Calculated properties

| formula | space group | theory | result |
|---|---|---|---|
| La2Rh2Zn3 | C2/m | r2SCAN | ε$_1$ at 633 nm 2.4; ε$_2$ at 633 nm 18 |
| Tl3MnAl2Te6 | C2/m | r2SCAN+rVV10 | V$_{zz}$ at the Mn nucleus 0.11 ×10²¹ V/m²; asymmetry parameter η of the Mn EFG tensor 0.01; size of the Mn NMR quadrupolar coupling C$_Q$ 0.864 MHz; highest NQR transition frequency for Mn 0.259 MHz; V$_{zz}$ at the Al nucleus 0.23 ×10²¹ V/m²; asymmetry parameter η of the Al EFG tensor 0.34 |
| Fe$_2$Lu | P6$_3$/mmc, no. 194 | r2SCAN | density 10.1 g/cm³ |
| C30H40Br2O2S2 | P-1 | r2SCAN+rVV10 | ⟨q$_{Bader}$⟩(C) 0.04 e; ⟨q$_{Bader}$⟩(H) 0.02 e; ⟨q$_{Bader}$⟩(O) -1.17 e; ⟨q$_{Bader}$⟩(S) 0.22 e; ⟨q$_{Bader}$⟩(Br) -0.09 e |